Computed values

We ran PW91 on Li₂RhIn (#216) and found that its conventional cell volume is 252.4 Å³ and its number of formula units Z is 4.
When Fr2CdNiF6 (Fm-3m) is calculated with r²SCAN+U, the unit cell volume (Z = 4) is 666.8 Å³.
We ran r2SCAN meta-GGA on Y₃PdGa₃ (#12) and found that its unit-cell volume is 620.5 Å³, its number of atoms in the cell is 28 and its volume per atom is 22.16 Å³.
We ran r²SCAN+D4 on Ba₃MgO₄ (#167) and found that its unit cell volume (hexagonal axes) is 899.3 Å³ and its number of atoms in the cell is 48.
When cuprous aluminum tetrabromide (CuAlBr₄) (#65) is calculated with PBE+D3(BJ), the cell volume is 294.3 Å³ and the number of formula units Z is 2.
We ran r²SCAN+rVV10 on Pr4Bi2O (I4/mmm) and found that its volume of the unit cell is 400.0 Å³ and its number of atoms in the cell is 14.
We ran PET-OMat-S (machine-learned potential) on MgSnO₂ (#74) and found that its conventional cell volume (16 atoms) is 279.6 Å³ and its volume per atom is 17.48 Å³.
We ran r2SCAN meta-GGA on Co₂NiAgAl₄ (#25) (remark: doubtful) and found that its unit-cell volume is 101.7 Å³ and its number of atoms in the cell is 8.
When In₂AsP (#156) is calculated with DFT-LDA, the conventional cell volume is 104.9 Å³ and the number of formula units Z is 1.
When LaPd₂PtB (#99) is calculated with r2SCAN meta-GGA, the volume of the unit cell (5 atoms) is 83.75 Å³.
When BaPrAlO4 (I4mm) is calculated with SCAN+rVV10, the unit cell volume is 184.1 Å³ and the number of formula units Z is 2.
When Ni3Cu2Ag3Sn4 (P2/m) is calculated with BLYP (remark: doubtful: it relaxed to a cell whose proportions differ from the given one's by over 8%), the unit-cell volume is 228.1 Å³ and the number of formula units Z is 1.
We ran DFT (PBE) on Sc₂AlN₃ (#119) and found that its volume of the unit cell is 158.5 Å³, its number of formula units Z is 2 and its volume per atom is 13.21 Å³.
We ran DFT (PBEsol) on HfAlC₂ (#123) and found that its volume of the unit cell is 44.97 Å³ and its number of formula units Z is 1.
When LiOsWO₆ (#113) is calculated with r2SCAN meta-GGA, the conventional cell volume is 194.8 Å³ and the number of formula units Z is 2.
When NaSbTeSe (#6) is calculated with r2SCAN meta-GGA, the volume of the conventional unit cell (Z = 1) is 122.7 Å³.
We ran r²SCAN+D3(BJ)-ATM on Rb₂PdCdHgCl₈ (#8) and found that its unit cell volume (26 atoms) is 694.9 Å³ and its volume per atom is 26.73 Å³.
When SiO2 (C2/m) is calculated with DFT (PBEsol), the unit cell volume (18 atoms) is 148.4 Å³.
We ran r2SCAN meta-GGA on GaB₂ (#191) and found that its unit cell volume (Z = 1) is 28.09 Å³.
We ran r²SCAN+rVV10 on stannous metaphosphate (SnP₂O₆) (#14) and found that its unit cell volume (Z = 4) is 518.0 Å³.
When Ta₃Cr₂Rh (#123) is calculated with DFT (PBEsol), the volume of the unit cell (6 atoms) is 88.65 Å³.
We ran optB88-vdW on MoSTe (#160) and found that its cell volume V (hexagonal axes, 9 atoms) is 200.5 Å³.
We ran r2SCAN meta-GGA on ZrTiAl (P63/mmc) and found that its volume of the unit cell is 111.2 Å³, its number of formula units Z is 2 and its volume per atom is 18.53 Å³.
When OsSb₂O₇ (#62) is calculated with r²SCAN+rVV10, the volume of the unit cell is 450.8 Å³, the number of formula units Z is 4 and the volume per atom is 11.27 Å³.
We ran MEAM (force field) on MgAl (#166) and found that its volume of the unit cell (hexagonal axes) is 119.3 Å³ and its number of formula units Z is 3.
When ordered Fe₃Ge₀.₅Si₀.₅ (#123) is calculated with r2SCAN meta-GGA, the volume of the unit cell is 93.04 Å³ and the number of atoms in the cell is 8.
We ran DFT (PBEsol) on CdMg₂SeTe₂ (#21) and found that its cell volume is 331.3 Å³, its number of atoms in the cell is 12 and its volume per atom is 27.61 Å³.
We ran r2SCAN meta-GGA on Li₂TlCl₅ (#107) (remark: doubtful: two programs disagree under PBEsol) and found that its unit-cell volume is 591.1 Å³ and its number of atoms in the cell is 16.
When Zn₃F₇ (#65) is calculated with DFT (PBEsol), the volume of the unit cell is 273.6 Å³ and the number of atoms in the cell is 20.
When Pt₇Cu (#225) is calculated with DFT (PBE), the conventional cell volume (32 atoms) is 485.2 Å³.
We ran DFT (PBEsol) on SrRu₂O₆ (#162) and found that its unit cell volume is 121.2 Å³ and its number of atoms in the cell is 9.
When U2Pt2In (P4/mbm) is calculated with PBEsol+D3(BJ)-ATM (remark: not the ground state), the volume of the conventional unit cell (Z = 2) is 205.2 Å³.